First-principles data

crystal & theory & remark & result \\
\hline
InNbO$_4$(110) [P2/c] with a TaB$_2$(10$\bar{1}$1) [P6/mmm] overlayer & r²SCAN+rVV10 & this method failed a lab check: work of separation & work of separation per unit area 1.50 J m⁻² \\
P42/nmc HfO2(100) on P21/c La2SiO5(100) & r²SCAN+rVV10 & - & work of separation per unit area 1.38 J m⁻²; minimum interfacial distance 2.11 Å; interface dipole potential 0.72 eV \\
Ta$_2$N(11$\bar{2}$$\bar{1}$) [P$\bar{3}$1m] with a TiSi$_2$(010) [Cmcm] overlayer & r²SCAN+rVV10 & - & work of separation per unit area 3.64 J m⁻²; minimum interfacial distance 2.49 Å; contact potential difference Φ(TiSi$_2$) − Φ(Ta$_2$N) -0.08 eV \\
P41212 MgAs4(100) on P31c Si3N4(10-10) & r²SCAN+rVV10 & - & work of separation per unit area 1.19 J m⁻²; minimum interfacial distance 1.97 Å; interface dipole potential -0.86 eV \\
Cu(111) on TeO$_2$(100) & r²SCAN+rVV10 & this method failed a lab check: a work of adhesion's change between two substrates & interface separation energy 0.610 J m⁻²; work of adhesion (limited to the metal's work of cohesion) 0.606 J m⁻²; Young contact angle θ$_Y$ 132 ° \\
LaNbO$_4$(22$\bar{1}$) [C2/c] with a Pr$_2$O$_3$(0001) [P$\bar{3}$m1] overlayer & r²SCAN+rVV10 & - & work of separation per unit area 1.81 J m⁻²; minimum interfacial distance 2.14 Å; interface dipole potential -0.641 eV \\
La$_2$GeI$_2$(0001) [R$\bar{3}$m] with a PaAs$_2$(101) [P4/nmm] overlayer & r²SCAN+rVV10 & this method failed a lab check: work of separation & work of separation per unit area 0.26 J m⁻² \\
Na$_2$PtO$_2$(001) [Immm] with an InSe(0001) [P6$_3$/mmc] overlayer & r²SCAN+rVV10 & - & work of separation per unit area 0.34 J m⁻²; minimum interfacial distance 2.95 Å; interface dipole potential 1.33 eV \\
CuPd(110) on N-ended TaN(11−21) (ε-TaN structure) & r²SCAN+rVV10 & - & interface separation energy 2.82 J m⁻²; work of adhesion (limited to the metal's work of cohesion) 2.82 J m⁻²; Young contact angle θ$_Y$ 64 °; interface spacing 1.60 Å \\
ZrSe$_2$(0001) [P$\bar{3}$m1] with a PbTiO$_3$(100) [Pm$\bar{3}$m] overlayer & r²SCAN+rVV10 & - & work of separation per unit area 0.37 J m⁻²; minimum interfacial distance 3.02 Å; interface dipole potential 0.09 eV \\
C2/m TaTe2(20-1) on Fm-3m Cu(110), fit 3 & r²SCAN+rVV10 & - & work of separation per unit area 1.23 J m⁻²; minimum interfacial distance 2.57 Å; contact potential difference Φ(TaTe$_2$) − Φ(Cu) 0.299 eV \\
Ca$_4$As$_2$O(001) [I4/mmm] with a CaTe(100) [Fm$\bar{3}$m] overlayer & r²SCAN+rVV10 & - & work of separation per unit area 1.09 J m⁻²; minimum interfacial distance 3.00 Å; interface dipole potential 0.739 eV \\
MgO(100) [Fm$\bar{3}$m] with an IrAs$_3$(100) [Im$\bar{3}$] overlayer & r²SCAN+rVV10 & - & work of separation per unit area 0.373 J m⁻²; minimum interfacial distance 3.00 Å; interface dipole potential 0.518 eV \\
P6/mmm YGa2(10-11) on F-43m InSb(110) & r²SCAN+rVV10 & this method failed a lab check: work of separation & work of separation per unit area 1.17 J m⁻² \\
Fm-3m Ir(110) on R-3m YOF(01-12), fit 3 & r²SCAN+rVV10 & this method failed a lab check: work of separation & work of separation per unit area 1.39 J m⁻² \\
Ta$_2$O$_5$(110) [C2/c] with a SnO$_2$(100) [P4$_2$/mnm] overlayer, fit 2 & r²SCAN+rVV10 & - & work of separation per unit area 1.05 J m⁻²; minimum interfacial distance 2.02 Å; interface dipole potential 0.521 eV \\